Simulation summary

Compound & Symmetry & Theory & Result \\
\hline
Ag$_2$HfSn & P4/mmm & r²SCAN & Fermi-level density of states g(E$_F$) in the presence of SOC 0.36 per eV per atom \\
TaNbPtAu & P4mm & r²SCAN & Fermi-level density of states g(E$_F$) in the presence of SOC 0.90 per eV per atom \\
NiRuSb4 & P2/m & r²SCAN & Fermi-level density of states g(E$_F$) in the presence of SOC 0.21 per eV per atom \\
La$_2$InGaTe$_5$ & Cmc2$_1$ & r2SCAN+rVV10 & Fermi-level density of states g(E$_F$) in the presence of SOC 0.13 per eV per atom \\
Au3Zn & I4/mmm & r²SCAN & Fermi-level density of states g(E$_F$) in the presence of SOC 0.23 per eV per atom \\
Ti$_3$Ta$_2$MoB$_4$ & Amm2 & r²SCAN & Fermi-level density of states g(E$_F$) in the presence of SOC 0.53 per eV per atom \\
GeNbTe$_4$ & Cmc2$_1$ & r2SCAN+rVV10 & Fermi-level density of states g(E$_F$) in the presence of SOC 0.50 per eV per atom \\
Y$_8$Pt$_3$PTe$_4$ & R-3m & r2SCAN+rVV10 & Fermi-level density of states g(E$_F$) in the presence of SOC 0.59 per eV per atom \\
Ti$_2$FeIr$_2$CuGa$_2$ & P-4m2 & r²SCAN & Fermi-level density of states g(E$_F$) in the presence of SOC 0.52 per eV per atom \\
Ba6PTe2I3 & C2/m & r2SCAN+rVV10 & Fermi-level density of states g(E$_F$) in the presence of SOC 0.39 per eV per atom \\
HfTiAl$_4$ & F-43m & r²SCAN & Fermi-level density of states g(E$_F$) in the presence of SOC 0.22 per eV per atom; atomization energy per atom with SOC 4.62 eV atom⁻¹ \\
W$_3$Mo & Cmmm & r²SCAN & Fermi-level density of states g(E$_F$) in the presence of SOC 0.38 per eV per atom \\
Y$_2$PtZn & Amm2 & r²SCAN & Fermi-level density of states g(E$_F$) in the presence of SOC 0.76 per eV per atom; atomization energy per atom with SOC 4.56 eV atom⁻¹ \\
Pt$_3$In$_2$Ga$_2$ & C2/m & r²SCAN & Fermi-level density of states g(E$_F$) in the presence of SOC 0.30 per eV per atom \\
Au$_4$Sn$_3$Bi & Cmmm & r²SCAN & Fermi-level density of states g(E$_F$) in the presence of SOC 0.45 per eV per atom \\
CaCu2Sn & P63/mmc & r²SCAN & Fermi-level density of states g(E$_F$) in the presence of SOC 0.35 per eV per atom \\
Ti$_2$W$_7$ & P-3m1 & r²SCAN & Fermi-level density of states g(E$_F$) in the presence of SOC 0.71 per eV per atom; atomization energy per atom with SOC 7.00 eV atom⁻¹ \\
MnPt$_4$Cu$_4$ & I4/mmm & r²SCAN & Fermi-level density of states g(E$_F$) in the presence of SOC 0.54 per eV per atom; atomization energy per atom with SOC 4.61 eV atom⁻¹ \\
YRh$_3$Sn$_2$ & P6mm & r²SCAN & Fermi-level density of states g(E$_F$) in the presence of SOC 0.24 per eV per atom \\
Sr2Rh4Bi3Sb & P-4m2 & r²SCAN & Fermi-level density of states g(E$_F$) in the presence of SOC 0.54 per eV per atom \\
Ca$_3$Au$_2$Bi & P-3m1 & r²SCAN & Fermi-level density of states g(E$_F$) in the presence of SOC 0.33 per eV per atom \\
Ba$_2$IrO$_6$ & Fm-3m & r²SCAN & Fermi-level density of states g(E$_F$) in the presence of SOC 0.54 per eV per atom \\
Rh$_5$Zn$_4$Sn & P4/mmm & r²SCAN & Fermi-level density of states g(E$_F$) in the presence of SOC 0.30 per eV per atom \\
HfAgGe2 & P4/nmm & r²SCAN & Fermi-level density of states g(E$_F$) in the presence of SOC 0.37 per eV per atom \\